{"formula": "AlBe4Co", "sg": "F-43m, #216", "xc": "r2SCAN meta-GGA", "cell volume [Å³]": 209.3, "number of atoms in the cell": 24, "volume per atom [Å³]": 8.720}
{"formula": "scandium disilicide", "sg": "Cmcm, #63", "xc": "HSE06 hybrid DFT", "cell volume (Z = 4) [Å³]": 199.5}